Computed values

## TmOI [P4/nmm, tetragonal], Se_I
r2SCAN+rVV10 with HSE06 band edges results
emission FWHM at room temperature for electron capture in charge state 0: 0.50 eV

## YAl3N4 [Cm], interstitial N
HSE results
emission FWHM at room temperature for hole capture in charge state -1: 0.69 eV

## CaHfTi2O7 [P-1, triclinic], Vac_Hf, Wyck. 2i, x/a = 0.25, y/b = 1.0, z/c = 0.48
r2SCAN with HSE06 band edges results
emission FWHM at room temperature for electron capture in charge state 0: 0.83 eV

## X2-Y2SiO5 [C2/c], As on Si's site
r2SCAN with HSE06 band edges results
emission FWHM at room temperature for hole capture in charge state -1: 0.77 eV

## pseudocubic Si3P4 [P-43m, cubic], O_P
r2SCAN with HSE06 band edges results
emission FWHM at room temperature for hole capture in charge state 0: 0.27 eV

## 8H-ZnS, Cu_Zn, Wyckoff position 2b at (1/3, 2/3, 0.12)
r2SCAN with HSE06 band edges results
emission FWHM at room temperature for electron capture in charge state 0: 0.27 eV

## NaVO2F2 [P21], interstitial H
r2SCAN with HSE06 band edges results
remark: further charges may be stable
emission FWHM at room temperature for hole capture in charge state 0: 0.70 eV

## Bi2WO6 [Aea2, orthorhombic], Vac_O, 8b position, fractional coordinates 0.23, 0.25, 0.71
r2SCAN with HSE06 band edges results
remark: further charges may be stable; By its imaginary polar vibration the perfect crystal would distort at 0 K, and these numbers are for the undistorted form
emission FWHM at room temperature for hole capture in charge state 0: 0.56 eV